First-principles data

Ba2YScSe5 (Cmc21) was studied in PET-MAD-S 1.6 (machine-learned potential), where its unit cell volume equals 1075 Å³ and its number of formula units Z equals 4. Within r²SCAN, Hf3ZrN2 (P-3m1) is found to have a unit cell volume of 188.6 Å³, a number of atoms in the cell of 12 and a volume per atom of 15.72 Å³. anatase titanium dioxide (I4_1/amd, No. 141) was studied in PET-OMAD-S+D3(BJ) (machine-learned potential), where its unit cell volume (12 atoms) equals 133.5 Å³. Within WC, As4Ga4InP (R3m, No. 160) is found to have a unit cell volume (hexagonal axes) of 712.6 Å³ and a number of formula units Z of 3. Within r²SCAN, pyrite-type silicon diphosphide is found to have a unit cell volume (Z = 4) of 187.7 Å³ and a volume per atom of 15.64 Å³. Within r²SCAN, Ba2HfO6Zr (P4/mmm, No. 123) is found to have a unit cell volume (10 atoms) of 147.2 Å³ and a volume per atom of 14.72 Å³. Within r²SCAN, Ir3Zn (P6_3/mmc, No. 194) is found to have a unit cell volume of 112.7 Å³ and a number of formula units Z of 2. Within r²SCAN, ordered Mg0.5Hg0.5S (P3m1, No. 156) is found to have a unit cell volume (4 atoms) of 86.56 Å³.